Computed values

Compound; Symmetry; Theory; Result
cubic TiPtCuIn; F-43m; DFT-r2SCAN; "mean Bader charge on titanium atoms 1.48 e; mean Bader charge on platinum atoms -1.64 e; mean Bader charge on copper atoms -0.27 e; mean Bader charge on indium atoms 0.44 e"
monoclinic Ce5Hf2O12; C2/m; r2SCAN+U; "mean Bader charge on cerium atoms 2.23 e; mean Bader charge on hafnium atoms 2.64 e; mean Bader charge on oxygen atoms -1.37 e"